DFT results

Task: estimate the DFT (r2SCAN) result for orthorhombic La2PtGa5 (Cmcm, orthorhombic).
Answer: theoretical SOC-corrected band gap 0.00 eV